Computed values

Crystal; System; Functional; Peak τ-scaled power factor σS²/τ at 300 K [×10¹⁰ W/(m K² s)]; Peak τ-scaled power factor σS²/τ at 600 K [×10¹⁰ W/(m K² s)]; Peak τ-scaled power factor σS²/τ at 900 K [×10¹⁰ W/(m K² s)]
cubic GeSe; free holes; HSE06+SOC; 9.2; 60; 130
NaCl-type HfC; conduction electrons; HSE06+SOC; 2.6; 8.6; 17